Calculated properties

With r2SCAN with HSE06 band edges, we obtain for Si on P's site in B6P (R-3m) (in the growth that favours it most) (remark: further charges may be stable) a formation energy at the VBM for charge state -1 of 1.37 eV.

With r²SCAN, we obtain for GaPt2Zr2Sb (I-42d) a Frohlich coupling strength for holes of 0.347, a binding energy of the hole polaron of 8.5 meV, an effective mass of the hole polaron of 1.4 m_e and a mean longitudinal optical phonon energy of 24 meV.

Calculations on C11H12OS2 (P-1) with r2SCAN with spin–orbit coupling yield a spin-orbit-induced spin splitting in the valence band of 0.00 meV, a spin-splitting parameter α of the valence band of 0.00 eV Å, a spin-splitting energy ΔE (CB) of 0.00 meV and a conduction-band spin-splitting coefficient α of 0.00 eV Å.

Calculations on monoclinic nickel arsenate with r2SCAN+U yield a stiffness matrix element C46 of -3.2 GPa.

Calculations on Sr2ErRuO6 (P21/c) with r²SCAN yield a maximum sphere-projected spin moment ms without 4f moments of 1.59 Bohr magnetons, an avg. spin splitting (VBM − 1 eV to VBM) of 0.013 eV, an average spin splitting in the lowest 1 eV of unoccupied states of 0.007 eV and an energy of the lowest competing magnetic order relative to the lowest altermagnetic order of -0.7 meV per magnetic atom.

With r2SCAN+rVV10 shifted to the HSE06 gap, we obtain for PbSrLi2Sb2 (P-3m1) a static index of refraction (electronic only) of 4.41, an ε∞ of 19.4, a real part of the complex refractive index at 589 nm of 5.00, a zero-frequency electronic birefringence Δn(0) of 0.300, a birefringence value (Δn) at λ = 589 nm of 0.175 and an energy at which direct absorption first reaches 1 per micrometre of 1.22 eV.

With r2SCAN+U, we obtain for HoMnO3 (Pnma) (at 300 K) a lattice thermal conductivity (κl) along [100] of 4.8 W/(m·K), a κph ∥ b of 5.9 W/(m·K) and a c-axis lattice thermal conductivity of 5.3 W/(m·K).

Calculations on the (010) facet of CdCaBaAs2 (Cmc21) (8.8 Å film) with HISS yield an E_vac − E_VBM of 2.8 eV.

With GW (G0W0 from HSE06), we obtain for CeKS2 (R-3m) a calculated band gap of 2.1 eV.

Calculations on LaNi2B2C (I4/mmm) with r²SCAN yield a mean atoms-in-molecules (AIM) basin volume for La of 18.2 Å3, a mean atoms-in-molecules (AIM) basin volume for Ni of 12.1 Å3, a mean atoms-in-molecules (AIM) basin volume for B of 6.8 Å3 and a mean atoms-in-molecules (AIM) basin volume for C of 13.8 Å3.

Calculations on P-phase NaNbO3 (Pbcm) with r²SCAN yield a hole effective mass along the c axis of 3.2 m_e, a hole effective mass along the b axis of 4.8 m_e and a mh* along a of 5.0 m_e.

Calculations on LaBa5S6 (C2/m) with r2SCAN+rVV10 yield a bulk modulus B0 of 52 GPa.

With r2SCAN-L, we obtain for BaAgAl6 (P4/mmm) a calculated band gap of 0.0 eV.

Calculations on BaAgGaF6 (P312) with r²SCAN (remark: has imaginary modes) yield an ε∞ of 2.23, a refractive index of 1.49, a double refraction of 0.031, a reflectance R (hν < Eg) of 0.039, an αel of 10.6 Å³ per formula unit and a max. polar LO freq. of 522 1/cm.

Calculations on OsPb2KO6 (P21/c) with r²SCAN yield an Os magnetic moment of 0.47 Bohr magnetons.

With r2SCAN+rVV10, we obtain for C11H9BrN2O2 (P-1) a V/N of 10 A^3/atom.